DFT results

Si$_{8}$BSb (I$\bar{4}$, #82) was studied in DFT (r2SCAN), where its unit cell volume equals 388.4 Å³ and its number of atoms in the cell equals 20.
Within DFT-LDA, PtSi (Pm-3m) is found to have a unit cell volume (Z = 1) of 28.06 Å³.
MgCd$_{2}$ZnTe$_{2}$S$_{2}$ (Cmm2, #35) was studied in PET-OMAD-S (machine-learned potential), where its volume of the unit cell (16 atoms) equals 434.9 Å³.
Zr$_{6}$C$_{2}$B (P$\bar{3}$1m, #162) was studied in DFT (r2SCAN), where its unit cell volume (Z = 1) equals 161.5 Å³.
CdZnGe$_{2}$Sb$_{4}$ (I$\bar{4}$, #82) was studied in hybrid DFT (HSE06), where its conventional cell volume (16 atoms) equals 481.2 Å³.
Within optB88-vdW, barium zinc oxysulfide (Cmcm, #63) is found to have a cell volume of 319.3 Å³, a number of formula units Z of 4 and a volume per atom of 19.96 Å³.
silicon(IV) oxide (C2, #5) was studied in PET-OMAD-S (machine-learned potential), where its unit cell volume (Z = 8) equals 414.2 Å³.
MgZn5S3Se3 (P3m1) was studied in DFT (PBEsol), where its unit cell volume (Z = 1) equals 256.0 Å³.
WCu (Pbcm, #57) was studied in DFT (r2SCAN), where its volume of the conventional unit cell equals 1110 Å³, its number of formula units Z equals 40 and its volume per atom equals 13.87 Å³.
Within PET-OMat-S (machine-learned potential), Zr$_{5}$GaCd$_{2}$ (I4/mcm, #140) is found to have a cell volume V of 694.0 Å³ and a number of atoms in the cell of 32.
Within PET-OMat-S (machine-learned potential), B1 neptunium monoantimonide is found to have a cell volume (Z = 4) of 244.9 Å³ and a volume per atom of 30.61 Å³.
Within DFT (r2SCAN), TaNbMo$_{10}$ (C2/m, #12) is found to have a conventional cell volume of 383.1 Å³ and a number of formula units Z of 2.
KNbS$_{2}$ (P$\bar{6}$m2, #187) was studied in HSE03, where its unit-cell volume (4 atoms) equals 79.50 Å³.
ScWO$_{3}$(OH)$_{3}$ (P6$_{3}$, #173) was studied in r²SCAN+rVV10, where its unit cell volume (22 atoms) equals 256.1 Å³.
Within DFT (r2SCAN), CaMgIn (P4/nmm, #129) is found to have a unit cell volume of 167.1 Å³ and a number of formula units Z of 2.
Within PBE+D3(BJ), dhcp Al (P63/mmc) is found to have a unit cell volume (4 atoms) of 63.35 Å³.
Within SevenNet-l3i5 (machine-learned potential), Ga$_{4}$NP$_{2}$Sb (R3m, #160) is found to have a cell volume (hexagonal axes, Z = 3) of 491.8 Å³ and a volume per atom of 20.49 Å³.
Within PET-OMAD-S (machine-learned potential), CoCuSi2 (Pmc21) is found to have a unit cell volume (Z = 2) of 97.44 Å³.
Within DFT (r2SCAN), NaCd$_{2}$SbTe (P3m1, #156) is found to have a volume of the unit cell of 151.9 Å³ and a number of formula units Z of 1.
Ga$_{2}$AlN$_{3}$ (I$\bar{4}$m2, #119) was studied in DFT (PBEsol), where its volume of the conventional unit cell equals 133.0 Å³ and its number of atoms in the cell equals 12.
D03 LaMg$_{3}$ was studied in DFT (r2SCAN), where its volume of the unit cell equals 419.8 Å³ and its number of formula units Z equals 4.
CsVMo2O8 (P-3m1) was studied in PBE+U, where its volume of the unit cell equals 227.7 Å³ and its number of formula units Z equals 1.
Within MACE-MPA-0 (machine-learned potential), La2Au2AlInGa4 (Pmm2) is found to have a cell volume V of 218.6 Å³, a number of formula units Z of 1 and a volume per atom of 21.86 Å³.
Within DFT (r2SCAN), Sr$_{2}$BiNbO$_{6}$ (Pn$\bar{3}$, #201) is found to have a volume of the conventional unit cell (40 atoms) of 596.8 Å³.